{"compound": "MgBi₂Te₄", "space_group": "R3̄m", "system": "two-dimensional (2D) nanosheet, 2-layer-thick film", "method": "r²SCAN+D3(BJ)", "cleavage energy [J m-2]": 0.31}
{"compound": "Ba₃Sn₂O₇", "space_group": "I4/mmm", "method": "r²SCANh", "calculated bandgap [eV]": 3.55}
{"compound": "BeAg2GeS4", "space_group": "I-4", "system": "Se substituting for S, 5% Se", "method": "r²SCAN+D3(BJ)", "calculated width of the largest electronic gap close to E_F [eV]": 1.962, "calculated gap between the highest occupied and lowest unoccupied levels [eV]": 1.962}
{"compound": "YMgAu", "space_group": "P6̄2m", "method": "Eliashberg theory (on r²SCAN's linear response, with PBEsol's spin-orbit correction)", "λ × mean-squared phonon energy from r2SCAN (SOC correction included, if any) [meV²]": 84, "Allen–Dynes logarithmic average frequency [meV]": 10.9}
{"compound": "AgCuS", "space_group": "Cmcm", "system": "holes", "method": "r²SCAN with spin–orbit coupling", "remark": "The undoped crystal's own electrons and holes change the coefficient by 10 μV/K or more up to 10¹⁹ per cm³ at 600 K and up to 10²⁰ at 900 K, and the second set's often at heavier doping and lower temperature too. Those values, of which some even have their sign reversed, hang on the gap, and on giving electrons and holes the same relaxation time. r2SCAN usually makes a gap too narrow. HSE06 gives these bands a gap of 1.03 eV", "300 K Seebeck coefficient when doped to 1e+18 carriers per cubic centimeter [μV K⁻¹]": 457, "300 K Seebeck coefficient when doped to 1e+19 carriers per cubic centimeter [μV K⁻¹]": 264, "300 K Seebeck coefficient when doped to 1e+20 carriers per cubic centimeter [μV K⁻¹]": 102, "300 K Seebeck coefficient when doped to 1e+21 carriers per cubic centimeter [μV K⁻¹]": 50}
{"compound": "beryllium metaphosphate (BeP₂O₆)", "space_group": "C222₁", "method": "DFT-r2SCAN", "effective electron mass in the a direction [mₑ]": 0.57, "conduction-band effective mass along c [mₑ]": 0.60, "electron mass parallel to the b-axis [mₑ]": 0.60}
{"compound": "AgScSeS", "space_group": "R3m", "method": "r²SCAN with spin–orbit coupling", "undoped electrical conductivity over relaxation time at 900 K [×10¹⁸ per Ω m s]": 0.0048}
{"compound": "C₆N₂Se₂S₂Cl₂", "space_group": "P2₁/c", "method": "r²SCAN+rVV10", "main component V_zz of the EFG tensor at N [×10²¹ V/m²]": -5.46, "N quadrupolar asymmetry parameter η_Q": 0.99, "unsigned quadrupole coupling constant (QCC) of N [MHz]": 2.70, "highest N NQR frequency [MHz]": 2.69, "main component V_zz of the EFG tensor at Se [×10²¹ V/m²]": -65.7, "Se quadrupolar asymmetry parameter η_Q": 0.69}
{"compound": "La₂Rh₃GaGe₄", "space_group": "P4̄m2", "method": "DFT-r2SCAN", "imaginary part of the interband dielectric function at 0.5 eV": 62, "imaginary part of the interband dielectric function at 0.75 eV": 37, "imaginary part of the interband dielectric function at 1 eV": 31, "imaginary part of the interband dielectric function at 1.25 eV": 29, "imaginary part of the interband dielectric function at 1.5 eV": 20, "imaginary part of the interband dielectric function at 2 eV": 13}
{"compound": "digallium pentatelluride (Ga₂Te₅)", "space_group": "I4/m", "system": "gallium-site vanadium, 1 of 8 replaced", "method": "DFT-PBEsol", "substitutional energy [eV]": 1.18}
{"compound": "Mg4Pd2CuAg", "space_group": "R-3m", "method": "DFT-r2SCAN", "Pd 4d PDOS at E_F (states/eV/Pd atom)": 0.16, "Cu 3d PDOS at E_F (states/eV/Cu atom)": 0.069, "Ag 4d PDOS at E_F (states/eV/Ag atom)": 0.032}
{"compound": "Pb5SnS2Te4", "space_group": "Pm", "system": "-1.2% biaxial strain in the (100) plane", "method": "DFT-PBEsol", "lowest zone-center optical phonon frequency (negative if imaginary) [1/cm]": 30.12}
{"compound": "VCo8Al7", "space_group": "Pm-3m", "method": "DFT-r2SCAN", "largest site-resolved magnetic moment [Bohr magnetons]": 0.81, "saturation magnetisation μ_0M_s [T]": 0.00, "abs(P(E_F)) [%]": 0.00}
{"compound": "NbIr", "space_group": "P4/mmm", "method": "optB88-vdW", "electronic density of states near the Fermi level (within about 0.4 eV) [states/eV per atom]": 0.858}
{"compound": "Au3Zr on amorphous ZrO2", "method": "DFT-r2SCAN", "remark": "a learned potential made the glass", "workfunction of the detached gate metal [eV]": 3.92, "rigid work of separation [J m-2]": 2.02}
{"compound": "Mg₄Pd₁₅Sn", "space_group": "P4/mmm", "method": "DFT-r2SCAN", "Fermi-level density of states g(E_F) in the presence of SOC [per eV per atom]": 0.81}